C13H9ClN2O2 (space group No. 4) was studied in r2SCAN+rVV10, where its nitrogen 2p occupation number per atom equals 3.2, its barycentre of the filled part of the N 2p band referenced to the valence band edge Ev equals -4.10 eV, its chlorine 3p occupation number per atom equals 5.1 and its barycentre of the filled part of the Cl 3p band referenced to the valence band edge Ev equals -3.43 eV.
K4ZnBi2 (space group No. 20) was studied in r2SCAN+rVV10, where its potassium 3p occupation number per atom equals 6.0, its barycentre of the filled part of the K 3p band referenced to the valence band edge Ev equals -14.78 eV, its zinc 3d occupation number per atom equals 10, its barycentre of the filled part of the Zn 3d band referenced to the valence band edge Ev equals -6.89 eV, its bismuth 6s occupation number per atom equals 1.8 and its barycentre of the filled part of the Bi 6s band referenced to the valence band edge Ev equals -9.76 eV.
Within r2SCAN+rVV10, Sn3Se2S (space group No. 71) is found to have a tin 5s occupation number per atom of 1.9, a normalized first moment of the occupied Sn 5s projected density of states about EF of -6.38 eV, a tin 5p occupation number per atom of 1.7, a selenium 4p occupation number per atom of 4.5, a normalized first moment of the occupied Se 4p projected density of states about EF of -3.74 eV and a sulfur 3p occupation number per atom of 4.6.
KPb2(CO3)2F (space group No. 194) was studied in r2SCAN+rVV10, where its potassium 3p occupation number per atom equals 6.0, its barycentre of the filled part of the K 3p band referenced to the valence band edge Ev equals -11.11 eV, its lead 6s occupation number per atom equals 1.9, its barycentre of the filled part of the Pb 6s band referenced to the valence band edge Ev equals -5.15 eV, its lead 6p occupation number per atom equals 0.9 and its barycentre of the filled part of the Pb 6p band referenced to the valence band edge Ev equals -3.47 eV.